Calculated properties

4H-carborundum, substitutional P impurity at the Si site neighboring interstitial C | HSE06 (remark: another spin is within 0.1 eV) | net spin moment (charge +1): 2 μB
sinoite (disilicon dinitride oxide), vacancy on the N sublattice neighboring an interstitial H atom | HSE06 (remark: v_N–H_i(0) can rearrange into a lower defect; v_N–H_i can rearrange into a lower defect) | net spin moment (charge 0): 0 μB
magnesium monoxide, substitutional Sc impurity at the Mg site | HSE06 | net spin moment (charge +1): 0 μB | net spin moment (charge 0): 1 μB
monoclinic HfO2 [P21/c], Mg on Hf's site next to Mg on Hf's site | HSE06 (remark: the host may rearrange around Mg_Hf–Mg_Hf(-1)) | net spin moment (charge -1): 1 μB
gallium mononitride, substitutional Cd impurity at the Ga site neighboring a substitutional Si impurity at the Ga site | HSE06 | net spin moment (charge +1): 1 μB | net spin moment (charge 0): 0 μB
zinc monoxide, substitutional Ag impurity at the Zn site neighboring a substitutional F impurity at the O site | HSE06 | net spin moment (charge +1): 1 μB | net spin moment (charge 0): 0 μB
sapphire (aluminum(III) oxide), substitutional Hf impurity at the Al site neighboring a substitutional Y impurity at the Al site | HSE06 (remark: some electrons of Hf_Al–Y_Al(-3) may be the host's own) | net spin moment (charge -3): 0 μB
indium monophosphide, substitutional Se impurity at the P site neighboring a substitutional Si impurity at the In site | HSE06 | net spin moment (charge +2): 0 μB
zinc-blende CdTe [F-43m], As on Te's site next to Ga on Cd's site | HSE06 | net spin moment (charge 0): 0 μB
cubic calcium difluoride [Fm-3m, cubic], interstitial H atom | HSE06 | net spin moment (charge +1): 0 μB | net spin moment (charge -1): 0 μB
hafnon (hafnium(IV) silicate), substitutional B impurity at the Si site neighboring a substitutional N impurity at the O site | HSE06 (remark: B_Si–N_O(+4) has rearranged away from the named sites) | net spin moment (charge +4): 0 μB
beta-gallium sesquioxide, substitutional C impurity at the O site neighboring a substitutional Li impurity at the Ga site | HSE06 (remark: C_O–Li_Ga(-1) has rearranged away from the named sites) | net spin moment (charge -1): 1 μB
cuprite (red copper oxide), vacancy on the Cu sublattice | HSE06 | net spin moment (charge -1): 0 μB
hafnium zirconate [Pc, monoclinic], substitutional Al impurity at the Zr site neighboring a substitutional W impurity at the Hf site, ordered alloy | HSE06 | net spin moment (charge +2): 1 μB | net spin moment (charge +1): 0 μB | net spin moment (charge 0): 1 μB | net spin moment (charge -1): 2 μB | net spin moment (charge -2): 3 μB | net spin moment (charge -3): 2 μB
β-trisilicon tetranitride, substitutional C impurity at the N site neighboring a substitutional C impurity at the N site | HSE06 | net spin moment (charge 0): 0 μB | net spin moment (charge -2): 0 μB
diamond cubic Si [Fd-3m], Al on Si's site next to interstitial O | HSE06 | net spin moment (charge +1): 0 μB | net spin moment (charge -1): 0 μB
monoclinic zirconium(IV) oxide [P2_1/c, monoclinic], substitutional Sr impurity at the Zr site neighboring an interstitial F atom | HSE06 (remark: Sr_Zr–F_i(-1) can rearrange into a lower defect; the host may rearrange around Sr_Zr–F_i(-1); Sr_Zr–F_i can rearrange into a lower defect) | net spin moment (charge -1): 0 μB
gallium monoarsenide, antisite As on the Ga sublattice neighboring a substitutional B impurity at the Ga site | HSE06 | net spin moment (charge +2): 0 μB | net spin moment (charge +1): 1 μB | net spin moment (charge 0): 0 μB